Simulation summary

[PBEsol+DMFT] Hf3NbGa2N2 in P3m1: electronic heat capacity coefficient γ = 8.488 mJ/(mol K²)
[r²SCAN] YRh in Cmcm: energy above hull = 66 meV/atom, cohesive energy = 5.59 eV/atom, states at Fermi level = 0.18 per eV per atom, unenhanced Sommerfeld coefficient = 0.84 mJ/(mol K²), density = 7.57 g/cm³
[r²SCAN] BiCu3S4 in I-42m: energy above hull = 35 meV/atom, cohesive energy = 3.52 eV/atom, states at Fermi level = 0.57 per eV per atom, unenhanced Sommerfeld coefficient = 10.72 mJ/(mol K²), density = 5.42 g/cm³, formation energy with spin-orbit coupling = -0.261 eV/atom
[r²SCAN] SrMg5Ag2 in Immm: energy above hull = 26 meV/atom, cohesive energy = 2.16 eV/atom, states at Fermi level = 0.50 per eV per atom, unenhanced Sommerfeld coefficient = 9.36 mJ/(mol K²), density = 3.60 g/cm³
[r²SCAN] Ti2NH in P3m1: energy above hull = 0.0 meV/atom, cohesive energy = 5.43 eV/atom, states at Fermi level = 0.25 per eV per atom, unenhanced Sommerfeld coefficient = 2.40 mJ/(mol K²), density = 4.78 g/cm³
[r²SCAN] Zr2AgAu in P4mm: energy above hull = 0.0 meV/atom, cohesive energy = 4.79 eV/atom, states at Fermi level = 0.52 per eV per atom, unenhanced Sommerfeld coefficient = 4.88 mJ/(mol K²), density = 10.15 g/cm³, formation energy with spin-orbit coupling = -0.381 eV/atom
[r²SCAN] LaNiRhSbP in P4/nmm: energy above hull = 120 meV/atom, cohesive energy = 4.92 eV/atom, states at Fermi level = 0.43 per eV per atom, unenhanced Sommerfeld coefficient = 5.05 mJ/(mol K²), density = 8.20 g/cm³, formation energy with spin-orbit coupling = -0.925 eV/atom
[r2SCAN+rVV10] amorphous Si oxynitride with 35% N (remark: a learned potential made the glass): vibrational entropy at 300 K = 1.44 k_B per atom, zero-point energy = 108 meV/atom
[r²SCAN] Ca2PdP2 in C2/m: energy above hull = 62 meV/atom, cohesive energy = 4.14 eV/atom, states at Fermi level = 0.21 per eV per atom, unenhanced Sommerfeld coefficient = 2.55 mJ/(mol K²), density = 4.04 g/cm³
[r2SCAN+rVV10] 58B2O3-42Al2O3 glass (mol%) (remark: a learned potential made the glass): vibrational entropy at 300 K = 1.55 k_B per atom, zero-point energy = 114 meV/atom
[r²SCAN] Sc4FeAg in C2/c: energy above hull = 69 meV/atom, cohesive energy = 4.01 eV/atom, states at Fermi level = 0.83 per eV per atom, unenhanced Sommerfeld coefficient = 11.70 mJ/(mol K²), density = 4.54 g/cm³
[PBEsol+DMFT] Ba2Mg4CoPt in C2/m, 2 + 2 superlattice: electronic heat capacity coefficient γ = 17.256 mJ/(mol K²)
[r²SCAN] BaZnSi in P63/mmc: energy above hull = 0.0 meV/atom, cohesive energy = 3.19 eV/atom, states at Fermi level = 0.23 per eV per atom, unenhanced Sommerfeld coefficient = 1.65 mJ/(mol K²), density = 4.76 g/cm³
[r2SCAN+U] Ba2TaVO6 in I4/mmm: isochoric heat capacity (50 K) = 35 J/(mol K), isochoric heat capacity (100 K) = 91 J/(mol K), isochoric heat capacity (200 K) = 166 J/(mol K), isochoric heat capacity (298 K) = 201 J/(mol K), isochoric heat capacity (600 K) = 235 J/(mol K), isochoric heat capacity (1000 K) = 244 J/(mol K)
[r²SCAN] MgSnTeO6 in P321: vibrational entropy (50 K) = 6.3 J/(mol K), vibrational entropy (100 K) = 28.8 J/(mol K), vibrational entropy (200 K) = 88.2 J/(mol K), vibrational entropy (298 K) = 144.9 J/(mol K), vibrational entropy (600 K) = 274.5 J/(mol K), vibrational entropy (1000 K) = 382.5 J/(mol K)
[r2SCAN+rVV10] 62.3TiO2-28.4HfO2-9.3Ta2O5 glass (mol%) (remark: a learned potential made the glass): vibrational entropy at 300 K = 2.21 k_B per atom, zero-point energy = 72.7 meV/atom
[r²SCAN] Ni4IrPd in P4/mmm: energy above hull = 69 meV/atom, cohesive energy = 4.92 eV/atom, states at Fermi level = 1.39 per eV per atom, unenhanced Sommerfeld coefficient = 19.68 mJ/(mol K²), density = 12.24 g/cm³, formation energy with spin-orbit coupling = 0.052 eV/atom
[PBEsol+DMFT] PtMoO4 in Pnc2: electronic heat capacity coefficient γ = 3.084 mJ/(mol K²)
[r2SCAN+rVV10] TlErSe2 in R-3m: vibrational entropy (50 K) = 38.0 J/(mol K), vibrational entropy (100 K) = 85.6 J/(mol K), vibrational entropy (200 K) = 147.2 J/(mol K), vibrational entropy (298 K) = 185.6 J/(mol K), vibrational entropy (600 K) = 254.4 J/(mol K), vibrational entropy (1000 K) = 305.2 J/(mol K)
[r2SCAN, harmonic, at constant volume] MoGeSi in P4/nmm: harmonic heat capacity at 298 K by r2SCAN = 65.1 J/(mol K)
[PBEsol+DMFT] TaNbCr4C4N2 in Imm2: electronic heat capacity coefficient γ = 9.29 mJ/(mol K²)
[r²SCAN] Zn-alloyed Cu3Al (Zn site fraction 3/6 on the Al sublattice): volume change on forming from the elements = -3.27 %, heat of formation = -0.138 eV/atom, energy above competing phases = -0.0099 eV/atom
[PBEsol+DMFT] VMn2Ge in P4/mmm, +2.4% biaxial strain in the (100) plane: electronic heat capacity coefficient γ = 19.228 mJ/(mol K²)
[a learned potential, harmonic, on a structure that the potential relaxed and DFT didn't] Sr5Cd12SnAs12 in P-31m, element: Sn: ratio of the lowest phonon gap's upper edge to its lower (1 if there is no gap) by a learned potential = 1, zero-point energy by a learned potential = 22.1 meV per atom, vibrational entropy at 298 K by a learned potential = 1254 J/(mol K), mean frequency of Sn's vibrations by a learned potential = 55 cm⁻¹, root-mean-square displacement of Sn along one axis at 298 K by a learned potential = 0.183 Å